First-principles data

Within r2SCAN, ZnHg₂SeTe₂ (Imm2) is found to have a lowest optical phonon at the zone centre (negative if imaginary) of 14.62 cm⁻¹.
NbPdGa (P63/mmc) was studied in PBEsol, where its lowest optical phonon at the zone centre (negative if imaginary) equals 86.59 cm⁻¹, its resistivity from phonons at 300 K (in the basal plane) equals 54.64 μΩ cm, its resistivity from phonons at 300 K (along c) equals 16.36 μΩ cm, its electron-phonon coupling constant λ equals 0.642 and its electrons' mean free path at 300 K equals 3.405 nm.
Within PBEsol, Bi₂GaIn (I4̄2d) (remark: metallic, and in good metals electrons carry most of the heat; the lattice part leaves out scattering by electrons, so may be too high) is found to have a lowest optical phonon at the zone centre (negative if imaginary) of 22.60 cm⁻¹, a mean lattice thermal conductivity at 300 K of 5.649 W/(m K), a lattice thermal conductivity across the c axis at 300 K of 5.930 W/(m K), a lattice thermal conductivity along the c axis at 300 K of 5.085 W/(m K) and a mean lattice thermal conductivity at 300 K with a single isotope of each element of 5.654 W/(m K).
Within r2SCAN, NiMo₂W (I4/mmm) is found to have a lowest optical phonon at the zone centre (negative if imaginary) of 144.3 cm⁻¹.
V₂TiScP₂ (I4mm) (in the ScZrV₂P₂ lattice) was studied in PET-OMAD-S (machine-learned potential), where its lowest optical phonon at the zone centre (negative if imaginary) equals 173.5 cm⁻¹.
Sn₂YMg (P4/mmm) was studied in r2SCAN, where its lowest optical phonon at the zone centre (negative if imaginary) equals 82.86 cm⁻¹.
Within CHGNet 0.3.0 (machine-learned potential), Mn₃NaO₆ (C2/m) is found to have a lowest optical phonon at the zone centre (negative if imaginary) of 56.05 cm⁻¹.
AlCuNi₂ (Fm3̄m) was studied in MACE-MPA-0 (machine-learned potential), where its lowest optical phonon at the zone centre (negative if imaginary) equals 173.2 cm⁻¹.
Li2TeF6 (P-31m) was studied in SevenNet-l3i5+D3(BJ) (machine-learned potential), where its lowest optical phonon at the zone centre (negative if imaginary) equals 77.17 cm⁻¹.
CaSr₃O₄ (Pm3̄m) (+0.5% uniaxial deformation along [001]) was studied in PBEsol, where its lowest optical phonon at the zone centre (negative if imaginary) equals 33.90 cm⁻¹.
Sn₃TaSe₈ (P2/m) was studied in r2SCAN+D3(BJ), where its lowest optical phonon at the zone centre (negative if imaginary) equals 13.94 cm⁻¹.
Within r2SCAN, AlGaOs (I4mm) is found to have a lowest optical phonon at the zone centre (negative if imaginary) of 179.4 cm⁻¹, a mean lattice thermal conductivity at 300 K of 18.74 W/(m K), a lattice thermal conductivity across the c axis at 300 K of 19.64 W/(m K), a lattice thermal conductivity along the c axis at 300 K of 16.95 W/(m K) and a mean lattice thermal conductivity at 300 K with a single isotope of each element of 19.29 W/(m K).
beta-strontium carbodiimide was studied in r2SCAN, where its lowest optical phonon at the zone centre (negative if imaginary) equals 207.0 cm⁻¹.
Within r2SCAN, wurtzite GaN (P63mc) is found to have a lowest optical phonon at the zone centre (negative if imaginary) of 136.7 cm⁻¹, a mean lattice thermal conductivity at 300 K of 246.8 W/(m K), a lattice thermal conductivity across the c axis at 300 K of 247.2 W/(m K), a lattice thermal conductivity along the c axis at 300 K of 246.1 W/(m K) and a mean lattice thermal conductivity at 300 K with a single isotope of each element of 344.3 W/(m K). In the lab, it shows a thermal conductivity of 210 W/(m K) (hexagonal), a thermal conductivity of 2 W/(cm K) (single crystal, 1e+18 carriers per cm³, in the basal plane, 298 K, n-type, laser flash) and a thermal conductivity of 2 W/(cm K) (single crystal, 1e+18 carriers per cm³, along c, 298 K, n-type, laser flash).
Zn₄FeTi₅ (P4/mmm) was studied in r2SCAN (remark: doubtful), where its lowest optical phonon at the zone centre (negative if imaginary) equals 71.18 cm⁻¹.
CuSi (Immm) (at 10 GPa) was studied in HSE06, where its lowest optical phonon at the zone centre (negative if imaginary) equals 90.34 cm⁻¹.
TaVCu6Zn4 (I4/mmm) was studied in r2SCAN, where its lowest optical phonon at the zone centre (negative if imaginary) equals 87.74 cm⁻¹.
ramsdellite TiO2 (Pnma) (at 5 GPa) was studied in HISS, where its lowest optical phonon at the zone centre (negative if imaginary) equals 73.00 cm⁻¹.
HgRa₂SeO₆ (Fm3̄m) was studied in PET-MAD-S 1.6 (machine-learned potential), where its lowest optical phonon at the zone centre (negative if imaginary) equals 82.00 cm⁻¹.
Sn₂Ge₂Se₃Te (Pm) (+4.5% uniaxial deformation along [010], cell otherwise fixed) was studied in rVV10, where its lowest optical phonon at the zone centre (negative if imaginary) equals 20.48 cm⁻¹.
Within PBEsol, ZnLi₂GeTe₄ (I4̄2m) is found to have a lowest optical phonon at the zone centre (negative if imaginary) of 44.97 cm⁻¹.
Within HSE06, L12 Rh₃Ta (applied [110]–[001] shear of +6.75%) is found to have a lowest optical phonon at the zone centre (negative if imaginary) of 96.51 cm⁻¹.
Within PET-OMat-S (machine-learned potential), Pd₂MoZr₃Si₃ (Amm2) is found to have a lowest optical phonon at the zone centre (negative if imaginary) of 112.9 cm⁻¹.
ZnRh₂Cd (Fm3̄m) was studied in r2SCAN, where its lowest optical phonon at the zone centre (negative if imaginary) equals 149.7 cm⁻¹.